When MgAuAl (P-62m) is calculated with r2SCAN, the V/N is 18.0 Å³/atom.